Crystal  Symmetry  Functional  Result
BaCuZn3P3  Cmc21  DFT-PBE  unit cell volume (Z = 4) 611.2 Å³; volume per atom 19.10 Å³
Ni3Sn2Bi2  Cm  DFT-PBE  unit cell volume 285.2 Å³; number of formula units Z 2; volume per atom 20.37 Å³
HfNb2N  P4/nmm  HSE12s  unit cell volume (8 atoms) 119.9 Å³
Ta2V3Cr  R-3m  HSE12s  unit cell volume (hexagonal axes, Z = 3) 259.5 Å³; volume per atom 14.42 Å³